Crystal	Symmetry	Functional	Lowest optical-branch frequency at the BZ center (negative for an imaginary mode) [cm-1]
AlAu2Cu9	P-3m1	PBEsol	65.70